Computed values

We ran r2SCAN+rVV10 on Zr–La–O glass (31.4 at.% Zr, 2.4 at.% La and 66.3 at.% O) (remark: a learned potential made the glass) and found that its density is 5.57 g/cm³.
When ScZrO2 in R-3m is calculated with DFT-r2SCAN, the density is 4.79 g/cm³, the energy above competing phases is 195 meV/atom, the cohesive energy is 6.81 eV/atom and the states at Fermi level is 0.47 per eV per atom.
We ran DFT-r2SCAN on Ru4B5 in P6_3/mmc, hexagonal and found that its density is 8.76 g/cm³, its energy above competing phases is 0 meV/atom, its cohesive energy is 6.60 eV/atom and its states at Fermi level is 0.23 per eV per atom.
We ran r2SCAN+rVV10 on pyrite-type germanium dioxide and found that its density is 6.76 g/cm³, its energy above competing phases is 224 meV/atom and its cohesive energy is 4.93 eV/atom. In the lab, GeO2 (phase not stated) shows a cohesive energy of 340.9 kcal/mol. In the lab, GeO2 (α, tetragonal, P42/mnm) shows a density of 6.239 g/cm³ (293 K).
When amorphous Co45Fe29B21Ta5 is calculated with DFT-r2SCAN (remark: a learned potential made the glass), the density is 8.68 g/cm³.
We ran a learned potential on La–Si–Al–O glass (23.8 at.% La, 7.7 at.% Si, 6.9 at.% Al and 61.5 at.% O) and found that its density is 5.114 g/cm³, its number density is 65.540 atoms/nm³ and its mean coordination of the cations is 5.915.
We ran r2SCAN+rVV10 on Pr2Ni2Br in P6_3/mmc, hexagonal and found that its density is 6.82 g/cm³, its energy above competing phases is -57 meV/atom and its states at Fermi level is 0.85 per eV per atom.
We ran r2SCAN+rVV10 on Ba2PdAl in R3m, rhombohedral and found that its density is 4.44 g/cm³.